Computed values

- amorphous silicon oxynitride (N/(N+O) = 0.38): r2SCAN+rVV10 (remark: a learned potential made the glass; the cells have voids) electronic dielectric constant 2.95, static dielectric constant 5.88
- a-Sn$_{0.71}$Zn$_{0.22}$Ga$_{0.07}$O$_{1.745}$: r2SCAN+rVV10 (remark: a learned potential made the glass) electronic dielectric constant 4.22, static dielectric constant 14.2